Computed values

We ran r2SCAN+rVV10 on C₂₀H₁₄S₂ [P2₁/c, monoclinic] and found that its Bader volume averaged over C sites is 10.2 Å3, its Bader volume averaged over H sites is 6.4 Å3 and its Bader volume averaged over S sites is 28.0 Å3. We ran r2SCAN+rVV10 on BaBr₃ [P2₁/m, monoclinic] and found that its Bader volume averaged over Ba sites is 27.0 Å3 and its Bader volume averaged over Br sites is 34.6 Å3. When CoFeBr6 [C2/m] is calculated with r2SCAN+U+rVV10, the Bader volume averaged over Co sites is 10.4 Å3, the Bader volume averaged over Fe sites is 10.1 Å3 and the Bader volume averaged over Br sites is 33.8 Å3. When Tm(SO₄)(OH) [P2₁/c, monoclinic] is calculated with r2SCAN, the Bader volume averaged over Tm sites is 12.0 Å3, the Bader volume averaged over H sites is 2.3 Å3, the Bader volume averaged over S sites is 3.3 Å3 and the Bader volume averaged over O sites is 13.5 Å3. We ran r2SCAN on Ca₂ZnN [Cmcm, orthorhombic] and found that its Bader volume averaged over Ca sites is 14.6 Å3, its Bader volume averaged over Zn sites is 31.2 Å3 and its Bader volume averaged over N sites is 21.0 Å3. When Y₂Pd₂Zn₁₅ [R3̄m, rhombohedral] is calculated with r2SCAN, the Bader volume averaged over Y sites is 16.2 Å3, the Bader volume averaged over Pd sites is 18.6 Å3 and the Bader volume averaged over Zn sites is 15.0 Å3. When Y2Ni4IrGa3 [P-4m2] is calculated with r2SCAN, the Bader volume averaged over Y sites is 14.9 Å3, the Bader volume averaged over Ni sites is 15.2 Å3, the Bader volume averaged over Ir sites is 21.4 Å3 and the Bader volume averaged over Ga sites is 15.5 Å3. When YMnRuP2 [I-4m2] is calculated with r2SCAN, the Bader volume averaged over Y sites is 14.3 Å3, the Bader volume averaged over Mn sites is 10.9 Å3, the Bader volume averaged over Ru sites is 17.1 Å3 and the Bader volume averaged over P sites is 17.3 Å3.